DFT results

Within DFT-r2SCAN, InO in I4/mmm is found to have a vibrational free energy (50 K) of 52 meV/atom, a vibrational free energy (100 K) of 49 meV/atom, a vibrational free energy (200 K) of 36 meV/atom, a vibrational free energy (298 K) of 14 meV/atom, a vibrational free energy (600 K) of -91 meV/atom and a vibrational free energy (1000 K) of -288 meV/atom.
Within DFT-r2SCAN, ScAs3O9 in Cc is found to have a vibrational free energy (50 K) of 77 meV/atom, a vibrational free energy (100 K) of 75 meV/atom, a vibrational free energy (200 K) of 66 meV/atom, a vibrational free energy (298 K) of 49 meV/atom, a vibrational free energy (600 K) of -36 meV/atom and a vibrational free energy (1000 K) of -202 meV/atom.
La2SiO4Se in Pbcm was studied in DFT-r2SCAN, where its vibrational free energy (50 K) equals 65 meV/atom, its vibrational free energy (100 K) equals 62 meV/atom, its vibrational free energy (200 K) equals 50 meV/atom, its vibrational free energy (298 K) equals 29 meV/atom, its vibrational free energy (600 K) equals -70 meV/atom and its vibrational free energy (1000 K) equals -256 meV/atom.
ZrRh2Ba3O9 in P63/mmc was studied in DFT-r2SCAN, where its vibrational free energy (50 K) equals 55 meV/atom, its vibrational free energy (100 K) equals 53 meV/atom, its vibrational free energy (200 K) equals 41 meV/atom, its vibrational free energy (298 K) equals 21 meV/atom, its vibrational free energy (600 K) equals -79 meV/atom and its vibrational free energy (1000 K) equals -269 meV/atom.
Within DFT-r2SCAN, Na2HPO4 in P21/c is found to have a vibrational free energy (50 K) of 106 meV/atom, a vibrational free energy (100 K) of 104 meV/atom, a vibrational free energy (200 K) of 95 meV/atom, a vibrational free energy (298 K) of 79 meV/atom, a vibrational free energy (600 K) of 1 meV/atom and a vibrational free energy (1000 K) of -153 meV/atom.
Within DFT-r2SCAN, TiAsO4F in C2/c is found to have a vibrational free energy (50 K) of 74 meV/atom, a vibrational free energy (100 K) of 73 meV/atom, a vibrational free energy (200 K) of 64 meV/atom, a vibrational free energy (298 K) of 49 meV/atom, a vibrational free energy (600 K) of -33 meV/atom and a vibrational free energy (1000 K) of -196 meV/atom.
ordered Hf0.5Ti0.5F3 in R-3m was studied in r2SCAN+U, where its vibrational free energy (50 K) equals 47 meV/atom, its vibrational free energy (100 K) equals 44 meV/atom, its vibrational free energy (200 K) equals 28 meV/atom, its vibrational free energy (298 K) equals 4 meV/atom, its vibrational free energy (600 K) equals -112 meV/atom and its vibrational free energy (1000 K) equals -322 meV/atom.
Within DFT-r2SCAN, β-BaB4O7 is found to have a vibrational free energy (50 K) of 117 meV/atom, a vibrational free energy (100 K) of 116 meV/atom, a vibrational free energy (200 K) of 112 meV/atom, a vibrational free energy (298 K) of 103 meV/atom, a vibrational free energy (600 K) of 51 meV/atom and a vibrational free energy (1000 K) of -67 meV/atom.
Al4CoLa in Pmma was studied in DFT-r2SCAN, where its vibrational free energy (50 K) equals 42 meV/atom, its vibrational free energy (100 K) equals 40 meV/atom, its vibrational free energy (200 K) equals 27 meV/atom, its vibrational free energy (298 K) equals 5 meV/atom, its vibrational free energy (600 K) equals -106 meV/atom and its vibrational free energy (1000 K) equals -311 meV/atom.
Within r2SCAN+rVV10, AmOI in P4/nmm is found to have a vibrational free energy (50 K) of 32 meV/atom, a vibrational free energy (100 K) of 26 meV/atom, a vibrational free energy (200 K) of 2 meV/atom, a vibrational free energy (298 K) of -32 meV/atom, a vibrational free energy (600 K) of -178 meV/atom and a vibrational free energy (1000 K) of -431 meV/atom.